DFT results

InSn2Br5 (P2_1/c, monoclinic) / r²SCAN+rVV10 / unit cell volume 994.9 Å³ / number of formula units Z 4
AlB3N4 (Pmm2, orthorhombic) / PBE+D3(BJ) / unit cell volume 82.48 Å³ / number of formula units Z 1 / volume per atom 10.31 Å³
Ta2GeSeTe (P3m1) / BEEF-vdW / unit cell volume (5 atoms) 117.2 Å³
PbSe2 (Pnnm, orthorhombic) / r²SCAN+rVV10 / unit cell volume (6 atoms) 187.0 Å³ / volume per atom 31.16 Å³
Nb4Fe4Si7 (I4/mmm, tetragonal) / r2SCAN meta-GGA / unit cell volume (60 atoms) 792.6 Å³
RbCrF5 (Pmc2_1, orthorhombic) / r²SCAN+U / unit cell volume (28 atoms) 430.4 Å³ / volume per atom 15.37 Å³
As2TeSe2 (R-3m, rhombohedral) / r²SCAN+D4 / unit cell volume (hexagonal axes, Z = 3) 371.6 Å³ / volume per atom 24.77 Å³
Rb2LiAgThO4 (Cm, monoclinic) / r2SCAN meta-GGA / unit cell volume (18 atoms) 318.2 Å³
In3NpCl7 (Cm, monoclinic) / r²SCAN+rVV10 / unit cell volume 642.8 Å³ / number of atoms in the cell 22
B2 NiZn / GGA-PBEsol / unit cell volume (2 atoms) 22.91 Å³ / volume per atom 11.45 Å³
Bi8GeSi7O28 (Cm) / r²SCANh / unit cell volume 1222 Å³ / number of atoms in the cell 88
LuWN3 (Pm, monoclinic) / rev-vdW-DF2 / unit cell volume 72.80 Å³ / number of formula units Z 1 / volume per atom 14.56 Å³